First-principles data

crystal, space group, experiment, theory, result
intermetallic TaV5W6, #71, -, DFT (r2SCAN), volume-specific absorption cross-section σ_abs/V of a small sphere in H₂O (400–700 nm) 11 μm²/μm³; volume-specific absorption cross-section σ_abs/V of a small sphere in H₂O (700–1350 nm) 4.8 μm²/μm³
Ba2Cl2CoO2, #139, -, rev-vdW-DF2, V/N 19.6 Å³/atom
Ag4ZnPd3O8, C2/m, -, hybrid DFT (HSE06), computed E_gap 0.00 eV
AcKSSe, #160, -, r2SCAN+rVV10, average atomic basin volume of potassium from Bader analysis 22.0 Å³; average atomic basin volume of actinium from Bader analysis 25.7 Å³; average atomic basin volume of selenium from Bader analysis 42.8 Å³; average atomic basin volume of sulfur from Bader analysis 38.6 Å³
GaIS, #29, -, r2SCAN+rVV10 shifted to the HSE06 gap, a-axis refractive index at 589 nm 2.23; refractive index n along [010] at λ = 589 nm 2.45; refractive index at 589 nm for light polarized along c 2.29
TeCl4, C2/c, formation enthalpy -78 kcal/mol (298 K), r2SCAN-L, E_form -0.70 eV per atom
tetragonal TlSe, I4/mcm, "band gap 0.73 eV (tetragonal, single crystal, indirect, optical absorption)", vdW-DF3-opt2, computed E_gap 0.00 eV
intermetallic MnCuAl2, #123, -, DFT (r2SCAN), bulk resistivity times mean free path along the axis where the product is largest 12.4 ×10⁻¹⁶ Ω m²; spin polarization P of the electric current 45 %